First-principles data

formula  symmetry  functional  result
In3Te4  R-3m, No. 166  LDA  volume of the conventional unit cell (hexagonal axes, 21 atoms) 621.0 Å³; volume per atom 29.57 Å³
ordered K0.75Na0.25H  Pm-3m, No. 221  GGA-PBEsol  volume of the conventional unit cell 161.5 Å³; number of atoms in the cell 8
ZrSiO4  Pmma, No. 51  GGA-PBE  cell volume (12 atoms) 281.3 Å³; volume per atom 23.44 Å³
TiP2O6F2  P-3m1, No. 164  r²SCAN+D3(BJ)  volume of the unit cell 136.9 Å³; number of atoms in the cell 11; volume per atom 12.45 Å³
ordered Si0.25Ge0.75O2  P-4, No. 81  HSE  cell volume V 194.3 Å³; number of atoms in the cell 12
Er2CdS4  Fd-3m  BEEF-vdW  cell volume 1427 Å³; number of atoms in the cell 56
NiMgTb  Cmcm, No. 63  r²SCAN  cell volume (12 atoms) 253.1 Å³
BiMg2Ca4AsSb2  Pm, No. 6  r²SCAN  unit cell volume 289.7 Å³; number of atoms in the cell 10
K3Cl2Br  P-3m1, No. 164  LDA  conventional cell volume (6 atoms) 176.4 Å³; volume per atom 29.40 Å³
MgInSb  P4/nmm  r²SCAN+rVV10  conventional cell volume 161.4 Å³; number of formula units Z 2
Al4CuCo3Si2  P-3m1, No. 164  r²SCAN  volume of the conventional unit cell (20 atoms) 258.2 Å³
ZnSiN2  P3m1, No. 156  GGA-PBE  unit cell volume 43.10 Å³; number of atoms in the cell 4
ReLi2Cl6  R-3, No. 148  rVV10  unit cell volume (hexagonal axes) 577.0 Å³; number of atoms in the cell 27
Mg2Cd2HgTeSe4  C2  r²SCAN  unit cell volume 584.0 Å³; number of formula units Z 2; volume per atom 29.20 Å³
marcasite-type RuSb2  -  r²SCAN  unit-cell volume 129.3 Å³; number of formula units Z 2
Cr2CoCuTe6  P-4m2, No. 115  r²SCAN+rVV10  cell volume V (Z = 8) 1955 Å³